## ZrPd5Au6 [Cmmm]
r²SCAN results
Drude plasma energy ħΩ_p: 3.97 eV
√⟨v_F²⟩: 5.02 ×10⁵ m/s
ρλ: 17.0 ×10⁻¹⁶ Ω m²
minimum plasma energy ħω_p: 3.55 eV
ħω_p (max): 4.26 eV
ρλ product along the best axis: 15.1 ×10⁻¹⁶ Ω m²

## Ni2PtZn [I4/mmm]
r²SCAN results
Drude plasma energy ħΩ_p: 5.17 eV
√⟨v_F²⟩: 3.80 ×10⁵ m/s
ρλ: 9.92 ×10⁻¹⁶ Ω m²
minimum plasma energy ħω_p: 4.93 eV
ħω_p (max): 5.62 eV
ρλ product along the best axis: 9.89 ×10⁻¹⁶ Ω m²

## Zr3RhPt2Zn2Al [Amm2]
r²SCAN results
Drude plasma energy ħΩ_p: 3.53 eV
√⟨v_F²⟩: 3.77 ×10⁵ m/s
ρλ: 15.6 ×10⁻¹⁶ Ω m²
minimum plasma energy ħω_p: 2.77 eV
ħω_p (max): 4.69 eV
ρλ product along the best axis: 9.62 ×10⁻¹⁶ Ω m²

## Zr5CuSb3 [P63/mcm]
r²SCAN results
Drude plasma energy ħΩ_p: 2.86 eV
√⟨v_F²⟩: 3.77 ×10⁵ m/s
ρλ: 24.0 ×10⁻¹⁶ Ω m²
minimum plasma energy ħω_p: 2.12 eV
ħω_p (max): 3.94 eV
ρλ product along the best axis: 13.0 ×10⁻¹⁶ Ω m²

## Sc3Cu8In [P3m1]
r²SCAN results
Drude plasma energy ħΩ_p: 3.05 eV
√⟨v_F²⟩: 3.12 ×10⁵ m/s
ρλ: 17.3 ×10⁻¹⁶ Ω m²
minimum plasma energy ħω_p: 2.77 eV
ħω_p (max): 3.19 eV
ρλ product along the best axis: 15.8 ×10⁻¹⁶ Ω m²

## Pd3ScO6 [Cmmm]
r²SCAN results
Drude plasma energy ħΩ_p: 1.86 eV
√⟨v_F²⟩: 2.33 ×10⁵ m/s
ρλ: 40.9 ×10⁻¹⁶ Ω m²
minimum plasma energy ħω_p: 0.98 eV
ħω_p (max): 2.69 eV
ρλ product along the best axis: 23.1 ×10⁻¹⁶ Ω m²

## Nb6PdAu [Cmmm]
r²SCAN results
Drude plasma energy ħΩ_p: 4.66 eV
√⟨v_F²⟩: 4.14 ×10⁵ m/s
ρλ: 10.3 ×10⁻¹⁶ Ω m²
minimum plasma energy ħω_p: 4.55 eV
ħω_p (max): 4.73 eV
ρλ product along the best axis: 10.1 ×10⁻¹⁶ Ω m²

## Cr3Si-type Nb3Os
r²SCAN results
Drude plasma energy ħΩ_p: 4.84 eV
√⟨v_F²⟩: 4.74 ×10⁵ m/s
ρλ: 10.7 ×10⁻¹⁶ Ω m²

## Zr3MnRu2 [P4/mmm]
r²SCAN results
Drude plasma energy ħΩ_p: 3.17 eV
√⟨v_F²⟩: 3.66 ×10⁵ m/s
ρλ: 19.6 ×10⁻¹⁶ Ω m²
minimum plasma energy ħω_p: 1.84 eV
ħω_p (max): 3.66 eV
ρλ product along the best axis: 14.5 ×10⁻¹⁶ Ω m²

## PdAgAu [C2/m]
r²SCAN results
Drude plasma energy ħΩ_p: 6.08 eV
√⟨v_F²⟩: 8.72 ×10⁵ m/s
ρλ: 12.0 ×10⁻¹⁶ Ω m²
minimum plasma energy ħω_p: 5.22 eV
ħω_p (max): 6.81 eV
ρλ product along the best axis: 9.11 ×10⁻¹⁶ Ω m²

## Y2Rh2O7 [Fd-3m]
r²SCAN results
Drude plasma energy ħΩ_p: 1.50 eV
√⟨v_F²⟩: 1.93 ×10⁵ m/s
ρλ: 43.9 ×10⁻¹⁶ Ω m²
transport spin polarization Pt: -100 %

## Zr2CuAu [Pmma]
r²SCAN results
Drude plasma energy ħΩ_p: 4.21 eV
√⟨v_F²⟩: 4.85 ×10⁵ m/s
ρλ: 14.3 ×10⁻¹⁶ Ω m²
minimum plasma energy ħω_p: 3.85 eV
ħω_p (max): 4.44 eV
ρλ product along the best axis: 13.3 ×10⁻¹⁶ Ω m²

## Sc4CuAgGa2 [R-3m]
r²SCAN results
Drude plasma energy ħΩ_p: 3.43 eV
√⟨v_F²⟩: 4.05 ×10⁵ m/s
ρλ: 17.5 ×10⁻¹⁶ Ω m²
minimum plasma energy ħω_p: 3.41 eV
ħω_p (max): 3.47 eV
ρλ product along the best axis: 17.3 ×10⁻¹⁶ Ω m²

## Na3CeNp2N6 [C2/m]
r²SCAN results
Drude plasma energy ħΩ_p: 1.30 eV
√⟨v_F²⟩: 3.36 ×10⁵ m/s
ρλ: 97.7 ×10⁻¹⁶ Ω m²
minimum plasma energy ħω_p: 0.02 eV
ħω_p (max): 2.25 eV
ρλ product along the best axis: 32.6 ×10⁻¹⁶ Ω m²

## Tb3Mn3Ga2Si [P-62m]
r²SCAN results
Drude plasma energy ħΩ_p: 1.66 eV
√⟨v_F²⟩: 2.06 ×10⁵ m/s
ρλ: 43.8 ×10⁻¹⁶ Ω m²
minimum plasma energy ħω_p: 0.87 eV
ħω_p (max): 2.59 eV
ρλ product along the best axis: 20.0 ×10⁻¹⁶ Ω m²

## Pd6CuSb [C2/m]
r²SCAN results
Drude plasma energy ħΩ_p: 4.64 eV
√⟨v_F²⟩: 5.72 ×10⁵ m/s
ρλ: 13.6 ×10⁻¹⁶ Ω m²
minimum plasma energy ħω_p: 4.10 eV
ħω_p (max): 5.28 eV
ρλ product along the best axis: 10.7 ×10⁻¹⁶ Ω m²

## BaScGa2 [P4/mmm]
r²SCAN results
Drude plasma energy ħΩ_p: 4.52 eV
√⟨v_F²⟩: 5.37 ×10⁵ m/s
ρλ: 14.2 ×10⁻¹⁶ Ω m²
minimum plasma energy ħω_p: 3.13 eV
ħω_p (max): 5.08 eV
ρλ product along the best axis: 11.4 ×10⁻¹⁶ Ω m²

## MgPt7As2 [I4/mmm]
r²SCAN results
Drude plasma energy ħΩ_p: 5.14 eV
√⟨v_F²⟩: 6.57 ×10⁵ m/s
ρλ: 13.2 ×10⁻¹⁶ Ω m²
minimum plasma energy ħω_p: 4.94 eV
ħω_p (max): 5.53 eV
ρλ product along the best axis: 11.6 ×10⁻¹⁶ Ω m²

## GdAg6O8Cl [Fm-3m]
r²SCAN results
Drude plasma energy ħΩ_p: 2.22 eV
√⟨v_F²⟩: 2.20 ×10⁵ m/s
ρλ: 23.2 ×10⁻¹⁶ Ω m²
transport spin polarization Pt: 14 %

## BiSc6Se3S2 [C2/m]
r²SCAN results
Drude plasma energy ħΩ_p: 2.61 eV
√⟨v_F²⟩: 3.48 ×10⁵ m/s
ρλ: 28.0 ×10⁻¹⁶ Ω m²
minimum plasma energy ħω_p: 1.88 eV
ħω_p (max): 3.60 eV
ρλ product along the best axis: 17.0 ×10⁻¹⁶ Ω m²

## YMnAl4 [Pmma]
r²SCAN results
Drude plasma energy ħΩ_p: 2.84 eV
√⟨v_F²⟩: 4.17 ×10⁵ m/s
ρλ: 29.0 ×10⁻¹⁶ Ω m²
minimum plasma energy ħω_p: 2.69 eV
ħω_p (max): 2.97 eV
ρλ product along the best axis: 26.8 ×10⁻¹⁶ Ω m²

## TlCu2Te2 [I4/mmm]
r²SCAN results
Drude plasma energy ħΩ_p: 3.36 eV
√⟨v_F²⟩: 5.75 ×10⁵ m/s
ρλ: 25.5 ×10⁻¹⁶ Ω m²
minimum plasma energy ħω_p: 1.74 eV
ħω_p (max): 3.93 eV
ρλ product along the best axis: 18.6 ×10⁻¹⁶ Ω m²

## Ni2Pd4Zn [C2/m]
r²SCAN results
Drude plasma energy ħΩ_p: 4.47 eV
√⟨v_F²⟩: 3.57 ×10⁵ m/s
ρλ: 12.0 ×10⁻¹⁶ Ω m²
minimum plasma energy ħω_p: 4.22 eV
ħω_p (max): 4.90 eV
ρλ product along the best axis: 10.7 ×10⁻¹⁶ Ω m²

## ScPd8Bi2 [C2/m]
r²SCAN results
Drude plasma energy ħΩ_p: 3.35 eV
√⟨v_F²⟩: 4.13 ×10⁵ m/s
ρλ: 20.0 ×10⁻¹⁶ Ω m²
minimum plasma energy ħω_p: 2.96 eV
ħω_p (max): 3.82 eV
ρλ product along the best axis: 15.9 ×10⁻¹⁶ Ω m²

## Nb4GaC2 [Cmcm]
r²SCAN results
Drude plasma energy ħΩ_p: 3.20 eV
√⟨v_F²⟩: 3.61 ×10⁵ m/s
ρλ: 19.2 ×10⁻¹⁶ Ω m²
minimum plasma energy ħω_p: 2.48 eV
ħω_p (max): 3.79 eV
ρλ product along the best axis: 13.8 ×10⁻¹⁶ Ω m²

## LaFeRuP2 [I-4m2]
r²SCAN results
Drude plasma energy ħΩ_p: 3.27 eV
√⟨v_F²⟩: 3.05 ×10⁵ m/s
ρλ: 15.7 ×10⁻¹⁶ Ω m²
minimum plasma energy ħω_p: 3.08 eV
ħω_p (max): 3.61 eV
ρλ product along the best axis: 12.1 ×10⁻¹⁶ Ω m²

## Mg8PtSi2 [C2/m]
r²SCAN results
Drude plasma energy ħΩ_p: 3.37 eV
√⟨v_F²⟩: 6.33 ×10⁵ m/s
ρλ: 28.9 ×10⁻¹⁶ Ω m²
minimum plasma energy ħω_p: 2.96 eV
ħω_p (max): 3.88 eV
ρλ product along the best axis: 22.8 ×10⁻¹⁶ Ω m²

## CdPdRh2O6 [Cmmm]
r²SCAN results
Drude plasma energy ħΩ_p: 2.02 eV
√⟨v_F²⟩: 2.02 ×10⁵ m/s
ρλ: 27.2 ×10⁻¹⁶ Ω m²
minimum plasma energy ħω_p: 1.21 eV
ħω_p (max): 2.35 eV
ρλ product along the best axis: 18.7 ×10⁻¹⁶ Ω m²

## CoRh4Ga5 [P4/mmm]
r²SCAN results
Drude plasma energy ħΩ_p: 4.28 eV
√⟨v_F²⟩: 5.98 ×10⁵ m/s
ρλ: 18.0 ×10⁻¹⁶ Ω m²
minimum plasma energy ħω_p: 3.34 eV
ħω_p (max): 4.68 eV
ρλ product along the best axis: 15.0 ×10⁻¹⁶ Ω m²

## MgPt2 [C2/m]
r²SCAN results
Drude plasma energy ħΩ_p: 4.75 eV
√⟨v_F²⟩: 5.08 ×10⁵ m/s
ρλ: 12.3 ×10⁻¹⁶ Ω m²
minimum plasma energy ħω_p: 3.87 eV
ħω_p (max): 5.26 eV
ρλ product along the best axis: 10.5 ×10⁻¹⁶ Ω m²

## Ni5CrO4(BO3)2 [Pmc21]
r2SCAN+U results
Drude plasma energy ħΩ_p: 0.28 eV
√⟨v_F²⟩: 1.03 ×10⁵ m/s
ρλ: 701 ×10⁻¹⁶ Ω m²
minimum plasma energy ħω_p: 0.23 eV
ħω_p (max): 0.34 eV
ρλ product along the best axis: 515 ×10⁻¹⁶ Ω m²

## Y2NiIrGa4 [Amm2]
r²SCAN results
Drude plasma energy ħΩ_p: 3.92 eV
√⟨v_F²⟩: 4.82 ×10⁵ m/s
ρλ: 16.3 ×10⁻¹⁶ Ω m²
minimum plasma energy ħω_p: 2.93 eV
ħω_p (max): 4.95 eV
ρλ product along the best axis: 10.4 ×10⁻¹⁶ Ω m²